DFT results

Cl15NiZr6 (Im-3m, #229) by r²SCAN => energy above the convex hull 0.0 meV/atom, E_coh per atom 4.61 eV/atom, DOS(EF) 0.42 per eV per atom, unenhanced Sommerfeld coefficient γ 21.8 mJ/(mol K²), ρ 3.49 g/cc
O6TeW (R-3, #148) by r²SCAN => CV at 50 K 15.2 J/(mol K), CV at 100 K 52.0 J/(mol K), CV at 200 K 111.2 J/(mol K), CV at 298 K 144.0 J/(mol K), CV at 600 K 180.8 J/(mol K), CV at 1000 K 192.0 J/(mol K)
Pt2RuV (Pmmn, #59) by r²SCAN => energy above the convex hull 43 meV/atom, E_coh per atom 6.00 eV/atom, DOS(EF) 0.58 per eV per atom, unenhanced Sommerfeld coefficient γ 5.44 mJ/(mol K²), ρ 15.78 g/cc, ΔHf (incl. SOC) -0.414 eV/atom
CoNb8 (I4/mmm, #139) by PBEsol+DMFT => γel 21.753 mJ/(mol K²)
Cu3MgFe2O8 (R-3m) by r2SCAN+U => energy above the convex hull 21 meV/atom, DOS(EF) 0.29 per eV per atom, unenhanced Sommerfeld coefficient γ 9.4 mJ/(mol K²), ρ 5.31 g/cc
La2PPd3 (Fmmm, #69) by r²SCAN => energy above the convex hull 83 meV/atom, E_coh per atom 5.00 eV/atom, DOS(EF) 0.33 per eV per atom, unenhanced Sommerfeld coefficient γ 4.62 mJ/(mol K²), ρ 7.91 g/cc
Al2Fe3 (Fdd2, #43) by PBEsol+DMFT => γel 61.65 mJ/(mol K²)
CGe2PuTc2 (P4/mmm, #123) by r²SCAN => energy above the convex hull 8 meV/atom, E_coh per atom 5.55 eV/atom, DOS(EF) 1.06 per eV per atom, unenhanced Sommerfeld coefficient γ 15.00 mJ/(mol K²), ρ 10.57 g/cc, ΔHf (incl. SOC) -0.355 eV/atom
Al2CoRu (Fm-3m, #225) by r²SCAN => energy above the convex hull 0.0 meV/atom, E_coh per atom 5.19 eV/atom, DOS(EF) 0.28 per eV per atom, unenhanced Sommerfeld coefficient γ 2.64 mJ/(mol K²), ρ 7.17 g/cc
MoNb6Ti (Cmmm, #65) by r²SCAN => energy above the convex hull 19 meV/atom, E_coh per atom 6.13 eV/atom, DOS(EF) 1.21 per eV per atom, unenhanced Sommerfeld coefficient γ 22.80 mJ/(mol K²), ρ 8.29 g/cc
Ni2PuRb2S4 (C2/m, #12) by r²SCAN => energy above the convex hull 36 meV/atom, E_coh per atom 4.15 eV/atom, DOS(EF) 0.39 per eV per atom, unenhanced Sommerfeld coefficient γ 8.19 mJ/(mol K²), ρ 5.21 g/cc, ΔHf (incl. SOC) -1.276 eV/atom
CaCu3Ti4O12 (Im-3) by r2SCAN, quasi-harmonic to first order, at constant pressure, with the electrons' part, if any => heat capacity at constant pressure at room temperature (r2SCAN) 396 J/(mol K)
Ba2In2Sr (P-3m1, #164) by r²SCAN => energy above the convex hull 54 meV/atom, E_coh per atom 2.57 eV/atom, DOS(EF) 0.27 per eV per atom, unenhanced Sommerfeld coefficient γ 3.15 mJ/(mol K²), ρ 4.56 g/cc
gallium tantalate (GaTaO4) (Pna2_1, #33) by r²SCAN => CV at 50 K 14.4 J/(mol K), CV at 100 K 42.0 J/(mol K), CV at 200 K 85.8 J/(mol K), CV at 298 K 111.0 J/(mol K), CV at 600 K 137.4 J/(mol K), CV at 1000 K 145.2 J/(mol K)
Au3ORb6 (R-3, #148) by r²SCAN => energy above the convex hull 50 meV/atom, E_coh per atom 2.23 eV/atom, DOS(EF) 0.37 per eV per atom, unenhanced Sommerfeld coefficient γ 8.6 mJ/(mol K²), ρ 4.42 g/cc, ΔHf (incl. SOC) -0.438 eV/atom
amorphous Al0.56Si0.44O1.067N0.436 by r2SCAN+rVV10 (remark: a learned potential made the glass) => vibrational entropy at 300 K 1.49 k_B per atom, zero-point energy 99.3 meV/atom